crystal  symmetry  case  theory  remark  result
orthorhombic SrMgGaAl2  #44  -  DFT-r2SCAN  metallic, and in good metals electrons carry most of the heat  Wiedemann–Franz estimate of κe at room temperature 53 W/mK; bulk/shear modulus ratio 1.20; longitudinal sound velocity 5.72 km/s; vt 3.60 km/s; average speed of sound 3.96 km/s; Debye temperature (ΘD) 416 K; glass limit of κ_lat 0.89 W/mK
Cs2CrCl5·4H2O  C2/c  -  r2SCAN+U  -  bulk/shear modulus ratio 1.80; longitudinal sound velocity 3.12 km/s; vt 1.76 km/s; average speed of sound 1.96 km/s; Debye temperature (ΘD) 222 K; glass limit of κ_lat 0.54 W/mK
monoclinic C7H5Cl2O2Re  #11  -  r2SCAN+rVV10  -  shear modulus 5.9 GPa; elastic modulus 15.3 GPa; Poisson's coefficient ν 0.29; density ρ 2.95 g/cm3; bulk modulus of elasticity 12.4 GPa; universal anisotropy factor AU 3.1
D1a WNi4  -  (101) facet, top layer Ni, then Ni and W  DFT-r2SCAN  -  specific surface energy 3.1 J/m2
HoCrO4  I41/amd  -  r2SCAN+U  4f levels left out  calculated minimum direct band gap 0.62 eV
HfZn5  P-62m  -  DFT-r2SCAN  -  ε2 at 3 eV excluding the intraband (Drude) term 16; ε2 at 5 eV excluding the intraband (Drude) term 13
tetragonal Ru4Rh4Pt  #139  -  DFT-r2SCAN  -  Vzz at the Ru nucleus -0.34 ×10²¹ V/m²; unsigned quadrupole coupling constant (QCC) of Ru 3.83 MHz; highest zero-field quadrupole resonance frequency of the Ru nuclei 1.11 MHz; Vzz at the Rh nucleus 1.90 ×10²¹ V/m²; Rh quadrupolar asymmetry parameter ηQ 0.24
bcc Na (110) grown on C15 ScNi2 (110)  -  -  r2SCAN+rVV10  -  ideal work of separation 1.46 J/m2; shortest distance across the interface 2.81 Å; contact potential difference Φ(Na) − Φ(ScNi2) -1.29 eV
junction between KTaO3 and La0.5Bi0.5ScO3 grown on La0.5Bi0.5ScO3(001)  -  -  a dielectric-dependent hybrid with spin–orbit coupling  -  valence band lineup (KTaO3 measured from La0.5Bi0.5ScO3) -0.813 eV; calculated energy gap of KTaO3 3.669 eV; calculated energy gap of La0.5Bi0.5ScO3 3.841 eV
tetragonal Mn3Co4Ge  #139  ε_biax = +1.6% in the (100) plane, all other strains zero  DFT-HSE06  -  calculated electronic band gap 0.0 eV
trigonal Ag3O  #162  -  DFT-r2SCAN  -  ħω_p (intraband, unscreened) 1.76 eV; smallest eigenvalue of the unscreened plasma frequency tensor 1.60 eV; interband transition threshold 0.34 eV; solar absorptance of an opaque sample 60 %; visible light transmission (VLT) through a 10 nm film 35 %; spectral width of the hyperbolic regime 0.00 eV
rhombohedral CuAu4  #166  -  DFT-r2SCAN  -  formation energy 0.0 eV/atom
monoclinic MgGeN2 (magnesium germanium nitride)  #8  Ge vacancy defect, site 2a: 0.75 0 0.27  DFT-HSE06  further charges may be stable  (-1/-3) level relative to the valence band maximum 2.39 eV; (-1/-3) level's depth below the conduction band minimum 0.37 eV
La2IrPd3Ga4  P-4m2  (100) surface, ending in LaIrPdGa2 over LaPd2Ga2 and, on the other side, ending in LaPd2Ga2 over LaIrPdGa2  DFT-r2SCAN  -  surface energy γ̄ (mean of top and bottom surfaces) 1.22 J/m2; directionally averaged mean tensile surface stress f 1.1 N/m
HgCdTe2  Pbam  -  HSE06+D3  -  calculated electronic band gap 1.0 eV
trigonal Nd2TeS2  #164  (0001) facet, top layer S, then Nd, from the bulk band edges  r2SCAN+rVV10  4f levels left out  surface EA 4.0 eV
cubic BaFeO3  -  [111] axis strained uniaxially by +2.4%  DFT (LDA)  -  density of states N(E) averaged over approximately EF ± 0.2 eV 0.255 states/eV per atom; spin polarisation near the Fermi level -23.53 %; maximum local spin moment 2.765 Bohr magnetons
wurtz-stannite Cu2CdSiS4  -  -  an optimally tuned hybrid (PBE-based)  -  optimally tuned αSR 25.5 %; quadratic spread of the Wannier function used to tune the functional 3.96 Å²
NbWMo6  P4/mmm  -  DFT-r2SCAN  -  Vzz at the Nb nucleus 0.68 ×10²¹ V/m²; Nb quadrupolar asymmetry parameter ηQ 0.00; unsigned quadrupole coupling constant (QCC) of Nb 5.26 MHz; highest zero-field quadrupole resonance frequency of the Nb nuclei 0.876 MHz; Vzz at the W nucleus -2.20 ×10²¹ V/m²; W quadrupolar asymmetry parameter ηQ 0.00
rhombohedral Rb3Sc3TiS8  #166  -  r2SCAN+rVV10  -  electron effective mass in the ab plane 1.3 mₑ; electron m* (∥ c) 2.7 mₑ
rhombohedral NaHoSe2  #166  electron carriers  r2SCAN with spin–orbit coupling  -  maximum PF/τ at room temperature 13 ×10¹⁰ W/(m K² s); maximum PF/τ at 600 K 34 ×10¹⁰ W/(m K² s); maximum PF/τ at 900 K 63 ×10¹⁰ W/(m K² s)
DyRu4B4  I41/acd  -  DFT-r2SCAN  -  average Bader charge of Dy 1.70 e; average Bader charge of Ru -0.18 e; average Bader charge of B -0.24 e
monoclinic V3Ni4P4  #6  -  DFT-r2SCAN  -  mean atomic volume 12 Å3/atom
trigonal BaZn3(BO3)2F2  #147  -  DFT-r2SCAN  -  elastic stiffness C15 -8.5 GPa